First-principles data

DFT-PBEsol predicts that NbCuSe2 (niobium copper selenide) (P63mc) has a ΔE_f of -0.63 eV per atom.
r2SCAN+rVV10 gives orthorhombic CaTiO3(010) grown on cubic SrTiO3(100) a W_sep of 2.86 J m-2, a shortest interatomic distance across the interface of 1.92 angstrom and a dipole-induced potential shift at the interface of -2.15 eV.